According to r2SCAN meta-GGA, BaPt₃In₂ in P6/mmm has a mean Bader basin volume (Ba) of 25.1 Å³, a mean Bader basin volume (Pt) of 23.8 Å³ and a mean Bader basin volume (In) of 16.9 Å³.
According to r2SCAN meta-GGA, Sc2TeSe in P63/mmc has a mean Bader basin volume (Sc) of 11.9 Å³, a mean Bader basin volume (Te) of 36.6 Å³ and a mean Bader basin volume (Se) of 29.8 Å³.
According to r2SCAN meta-GGA, Sr₃Ac₂UN₆ in C2/m has a mean Bader basin volume (Sr) of 18.5 Å³, a mean Bader basin volume (Ac) of 23.0 Å³, a mean Bader basin volume (U) of 15.7 Å³ and a mean Bader basin volume (N) of 17.8 Å³.
At the r2SCAN meta-GGA level, Y6C2NSe3 in C2/m shows a mean Bader basin volume (Y) of 14.6 Å³, a mean Bader basin volume (C) of 21.2 Å³, a mean Bader basin volume (N) of 18.6 Å³ and a mean Bader basin volume (Se) of 29.3 Å³.
At the r2SCAN+U level, BaLaMnO₄ in Pnma shows a mean Bader basin volume (Ba) of 22.8 Å³, a mean Bader basin volume (La) of 17.2 Å³, a mean Bader basin volume (Mn) of 9.3 Å³ and a mean Bader basin volume (O) of 13.4 Å³.
At the r2SCAN meta-GGA level, Zr₃Ag in Imm2 shows a mean Bader basin volume (Zr) of 20.7 Å³ and a mean Bader basin volume (Ag) of 24.6 Å³.
At the r2SCAN meta-GGA level, Mn₃AlC in Pm-3m shows a mean Bader basin volume (Mn) of 12.5 Å³, a mean Bader basin volume (Al) of 14.3 Å³ and a mean Bader basin volume (C) of 10.2 Å³.
According to r2SCAN+rVV10, Na₅H₂₉I₂O₂₄ in P-1 has a mean Bader basin volume (Na) of 8.8 Å³, a mean Bader basin volume (H) of 1.9 Å³, a mean Bader basin volume (I) of 9.0 Å³ and a mean Bader basin volume (O) of 18.2 Å³.
According to r2SCAN+rVV10, orthorhombic SiP2 in Pnma has a mean Bader basin volume (Si) of 8.8 Å³ and a mean Bader basin volume (P) of 26.4 Å³.
According to r2SCAN meta-GGA, Pt₅Ga₂Al in Pbam has a mean Bader basin volume (Pt) of 18.6 Å³, a mean Bader basin volume (Ga) of 10.4 Å³ and a mean Bader basin volume (Al) of 4.6 Å³.
According to r2SCAN meta-GGA, KSeO2F in P21/m has a mean Bader basin volume (K) of 20.3 Å³, a mean Bader basin volume (Se) of 15.5 Å³, a mean Bader basin volume (O) of 18.6 Å³ and a mean Bader basin volume (F) of 16.5 Å³.
At the r2SCAN+rVV10 level, C₁₃H₂₀O₄ in C2 shows a mean Bader basin volume (C) of 7.7 Å³, a mean Bader basin volume (H) of 7.1 Å³ and a mean Bader basin volume (O) of 16.2 Å³.
At the r2SCAN meta-GGA level, thenardite (Na2SO4) in Fddd shows a mean Bader basin volume (Na) of 8.6 Å³, a mean Bader basin volume (S) of 3.4 Å³ and a mean Bader basin volume (O) of 16.6 Å³.
At the r2SCAN+rVV10 level, Ba₂CuSb₂ in C2/m shows a mean Bader basin volume (Ba) of 29.5 Å³, a mean Bader basin volume (Cu) of 21.0 Å³ and a mean Bader basin volume (Sb) of 42.1 Å³.
According to r2SCAN meta-GGA, Y4Co2Pd in Cm has a mean Bader basin volume (Y) of 19.4 Å³, a mean Bader basin volume (Co) of 27.6 Å³ and a mean Bader basin volume (Pd) of 32.2 Å³.
According to r2SCAN meta-GGA, Cu₅Au₅Al₂ in C2/m has a mean Bader basin volume (Cu) of 12.1 Å³, a mean Bader basin volume (Au) of 20.0 Å³ and a mean Bader basin volume (Al) of 6.9 Å³.
At the r2SCAN meta-GGA level, RbKGa₃ in I4/mmm shows a mean Bader basin volume (Rb) of 30.2 Å³, a mean Bader basin volume (K) of 23.3 Å³ and a mean Bader basin volume (Ga) of 29.6 Å³.
At the r2SCAN+U level, PbInPuBr₆ in P-31c shows a mean Bader basin volume (Pb) of 25.7 Å³, a mean Bader basin volume (In) of 33.5 Å³, a mean Bader basin volume (Pu) of 21.7 Å³ and a mean Bader basin volume (Br) of 43.2 Å³.
According to r2SCAN meta-GGA, Ba5Mg4Zn in P4/mmm has a mean Bader basin volume (Ba) of 35.6 Å³, a mean Bader basin volume (Mg) of 45.9 Å³ and a mean Bader basin volume (Zn) of 40.6 Å³.
According to r2SCAN+U, Rb₂Ni₃InF₁₂ in R-3m has a mean Bader basin volume (Rb) of 29.8 Å³, a mean Bader basin volume (Ni) of 8.0 Å³, a mean Bader basin volume (In) of 11.2 Å³ and a mean Bader basin volume (F) of 14.8 Å³.
According to r2SCAN meta-GGA, Au₅In₂Ge in P1 has a mean Bader basin volume (Au) of 21.0 Å³, a mean Bader basin volume (In) of 18.1 Å³ and a mean Bader basin volume (Ge) of 16.7 Å³.
At the r2SCAN meta-GGA level, LaY₄Al₅ in P4/mmm shows a mean Bader basin volume (La) of 25.1 Å³, a mean Bader basin volume (Y) of 17.7 Å³ and a mean Bader basin volume (Al) of 29.2 Å³.
At the r2SCAN+rVV10 level, C₁₅H₁₂N₂O₂ in P2₁ shows a mean Bader basin volume (C) of 9.9 Å³, a mean Bader basin volume (H) of 6.4 Å³, a mean Bader basin volume (O) of 16.0 Å³ and a mean Bader basin volume (N) of 12.7 Å³.
At the r2SCAN meta-GGA level, double perovskite barium ytterbium niobate shows a mean Bader basin volume (Ba) of 22.7 Å³, a mean Bader basin volume (Yb) of 11.7 Å³, a mean Bader basin volume (Nb) of 8.8 Å³ and a mean Bader basin volume (O) of 13.7 Å³.